SrLa2Zn9 (space group R-3m) by r²SCAN -> plasma frequency 4.30 eV, rms Fermi velocity 5.29 ×10⁵ m/s, resistivity times mean free path 14.7 ×10⁻¹⁶ Ω m², lowest plasma frequency 4.24 eV, highest plasma frequency 4.41 eV, resistivity times mean free path along best axis 13.9 ×10⁻¹⁶ Ω m²
Li on an InGaAs2(001) substrate by r2SCAN with HSE06 band edges (remark: this method failed a lab check: a barrier's change between two contacts on one III–V crystal; this method failed a lab check: a barrier's change between two nitrides or other such compounds on Si or Ge) -> electron barrier -0.465 eV, hole barrier 0.984 eV